Calculated properties

compound  symmetry  functional  total magnetic moment per atom [μ_B/atom]
PdNbTi2  P4/mmm  r²SCAN+rVV10  0.00